* orthorhombic CaCuOTe [No. 63]: PBE cell volume 298.8 Å³, number of atoms in the cell 16
* orthorhombic Ru3Ta5 [No. 65]: r²SCAN cell volume (16 atoms) 258.2 Å³, volume per atom 16.14 Å³
* rhombohedral Mg8S3Se5 [No. 160]: PBEsol cell volume (hexagonal axes) 1188 Å³, number of formula units Z 3
* ZrNi4Sn [F-43m]: PBEsol cell volume 319.4 Å³, number of atoms in the cell 24
* ZrW2S8 [P-3m1]: rev-vdW-DF2 cell volume 278.1 Å³, number of atoms in the cell 11, volume per atom 25.28 Å³
* hexagonal indium monochloride (InCl) [No. 194]: LDA cell volume 144.2 Å³, number of atoms in the cell 4
* monoclinic Co5Fe2NiPt [No. 8]: PBEsol cell volume (18 atoms) 201.1 Å³
* tetragonal AlKS4Zn2 [No. 121]: PET-MAD-S 1.6 (machine-learned potential) cell volume 354.6 Å³, number of atoms in the cell 16
* Sr2Ca2Ru4SiGe3 [I4mm]: PET-OMAD-S (machine-learned potential) cell volume 506.8 Å³, number of atoms in the cell 24
* orthorhombic Cu4GaInZr10 [No. 65]: PBEsol cell volume 597.5 Å³, number of formula units Z 2, volume per atom 18.67 Å³
* tetragonal PbPt4Si3Ti4 [No. 121]: PET-OMAD-S (machine-learned potential) cell volume 420.2 Å³, number of atoms in the cell 24
* monoclinic AsBi5 [No. 8]: r2SCAN+D3(BJ) cell volume (12 atoms) 412.0 Å³
* orthorhombic CoReSi3 [No. 60]: r²SCAN cell volume 524.4 Å³, number of atoms in the cell 40
* hexagonal La5MgSn3 [No. 193]: r²SCAN cell volume 574.4 Å³, number of atoms in the cell 18
* orthorhombic Co5Ru3 [No. 25]: PBE cell volume 95.36 Å³, number of atoms in the cell 8
* monoclinic ordered Sc0.25Ga0.75N [No. 8]: r²SCAN cell volume 193.9 Å³, number of atoms in the cell 16
* Ni3Sn-type lanthanum trialuminide [No. 194]: BEEF-vdW cell volume (8 atoms) 178.8 Å³
* Ti3InN [Cmmm]: r²SCAN cell volume 305.4 Å³, number of formula units Z 4
* PbCl3 [Fm-3m]: PBEsol cell volume (32 atoms) 1205 Å³
* Fe3Pt2Ni [C2/m]: PET-OMat-S (machine-learned potential) cell volume (Z = 2) 158.8 Å³
* tetragonal AsIn2P [No. 122]: PBEsol cell volume 427.7 Å³, number of formula units Z 4
* orthorhombic AuCa2Pd [No. 38]: r²SCAN cell volume (Z = 2) 194.1 Å³
* monoclinic ordered La2Al2Se0.5S0.5 [No. 12]: r2SCAN+rVV10 cell volume (20 atoms) 522.0 Å³
* tetragonal dimanganese boride (Mn2B) [No. 140]: PET-OMAD-S (machine-learned potential) cell volume (Z = 4) 101.9 Å³, volume per atom 8.495 Å³